Calculated properties

We ran r2SCAN+rVV10 on Ba6Pt2NBr3 [C2/m] and found that its barium 5d density of states at the Fermi energy per eV per barium atom is 0.60, its platinum 5d density of states at the Fermi energy per eV per platinum atom is 0.040, its nitrogen 2p density of states at the Fermi energy per eV per nitrogen atom is 0.21 and its bromine 4p density of states at the Fermi energy per eV per bromine atom is 0.046.
When TaNbGe₂As₆ [#12] is calculated with r2SCAN+rVV10, the crystal density is 7.10 g/cm³, the energy relative to competing phases is 67 meV/atom, the cohesive energy is 4.48 eV atom⁻¹ and the DOS at EF is 0.07 per eV per atom.
We ran PET-OMAD-S (machine-learned potential) on the Cu-Zr-Bi compound Cu₂ZrBi₂ [#164] and found that its lowest zone-center optical phonon frequency (negative if imaginary) is 57.90 cm^-1.
When Sr₆BiO₈ (strontium bismuth oxide) [#225] is calculated with DFT-r2SCAN, the density of states at the Fermi energy including spin-orbit interaction is 0.19 per eV per atom.